Computed values

At the r²SCAN+rVV10 level, Pb2PdBr6 (#14) shows a magnetic moment per formula unit of 0.00 μB. At the DFT (PBEsol) level, MnNbSn2 (#4) (remark: another spin order may be lower) shows a net moment per formula unit of 2.68 μB. At the DFT (r2SCAN) level, Yb5Si3O12S (P63/m) shows a net moment m per formula unit of 3.88 μB. At the r²SCAN+rVV10 level, FeNiSi (#62) shows a total magnetic moment of 0.00 μB/formula unit. At the DFT (r2SCAN) level, K4Na4Mg7CdH24 (#12) shows a magnetic moment of 0.00 μB/formula unit. At the r²SCAN+rVV10 level, rocksalt YBi shows a total spin moment of 0.00 μB per formula unit. According to DFT (r2SCAN), Ti2AgIn (P4/mmm) (remark: another spin order may be lower) has a magnetic moment of 2.31 μB/formula unit. At the r²SCAN+rVV10 level, CdAl2O(BO3)2 (#155) shows a magnetic moment of 0.00 μB/formula unit.